First-principles data

formula, symmetry, theory, remark, result, expt.
GdYH₂Br₄, P-6m2, r2SCAN+rVV10, -, energy above hull 0.0 meV/atom; cohesive energy 4.15 eV/atom; density 5.28 g/cm³, -
Rb₃Tb₂DyTe₆, C2/m, r2SCAN+rVV10, 4f levels left out, energy above hull 0.0 meV/atom; density 5.65 g/cm³; formation energy with spin-orbit coupling -1.641 eV/atom, -
Li₂La₃AmSb₂O₁₂, P1, r²SCAN, -, energy above hull 14 meV/atom; cohesive energy 5.61 eV/atom; density 7.22 g/cm³; formation energy with spin-orbit coupling -2.787 eV/atom, -
Ca₅N₂Se₂, C2/m, r²SCAN, -, energy above hull 102 meV/atom; cohesive energy 4.27 eV/atom; density 3.27 g/cm³, -
LaAsS₃, Pna2₁, r²SCAN, -, energy above hull 39 meV/atom; cohesive energy 4.46 eV/atom; density 4.30 g/cm³, -
calcium copper arsenate hydroxide, P2₁2₁2₁, r²SCAN, -, energy above hull 0.0 meV/atom; cohesive energy 4.58 eV/atom; density 4.34 g/cm³, "density 4.33 g/cm³ (higginsite, single crystal)"
Ba3V2Se8, R-3m, r2SCAN+rVV10, -, energy above hull 14 meV/atom; cohesive energy 4.44 eV/atom; density 5.00 g/cm³, -
BiInCl₄, C2/c, r2SCAN+rVV10, -, energy above hull 142 meV/atom; cohesive energy 2.85 eV/atom; density 3.85 g/cm³; formation energy with spin-orbit coupling -1.032 eV/atom, -